Computed values

theta-alumina by LDA => unit-cell volume 184.2 Å³, number of atoms in the cell 20
tetragonal TaP (tantalum phosphide) (space group I4_1md) by LDA => unit-cell volume (8 atoms) 121.4 Å³
orthorhombic lanthanum yttrium oxide (space group Pnma) by r²SCAN+D3(BJ)-ATM => unit-cell volume 303.5 Å³, number of formula units Z 4, volume per atom 15.17 Å³
orthorhombic K3PdMnO4 (space group Cmcm) by PBE+U => unit-cell volume 661.0 Å³, number of atoms in the cell 36
Pb2SSe (space group I41/amd) by PET-MAD-S 1.6 (machine-learned potential) => unit-cell volume 450.4 Å³, number of formula units Z 4, volume per atom 28.15 Å³
cubic RhSbS (space group P2_13) by PBEsol => unit-cell volume 216.8 Å³, number of formula units Z 4, volume per atom 18.07 Å³
tetragonal LiYbF4 (lithium ytterbium fluoride) (space group I4_1/a) by r²SCAN+rVV10 => unit-cell volume (24 atoms) 272.6 Å³, volume per atom 11.36 Å³
tetragonal Co2HfSi2 (space group I4/mmm) by MACE-MPA-0 (machine-learned potential) => unit-cell volume 134.9 Å³, number of formula units Z 2
orthorhombic Li2GeS3 (lithium metathiogermanate) (space group Imm2) by PBEsol => unit-cell volume (Z = 2) 237.9 Å³
tetragonal Sc4RuCo (space group I422) by r2SCAN => unit-cell volume (12 atoms) 230.0 Å³, volume per atom 19.17 Å³
NiZr6N4 (space group Cmcm) by r2SCAN => unit-cell volume 613.4 Å³, number of formula units Z 4
monoclinic CuNiFe4O8 (space group C2/m) by r²SCAN+U => unit-cell volume 293.4 Å³, number of formula units Z 2, volume per atom 10.48 Å³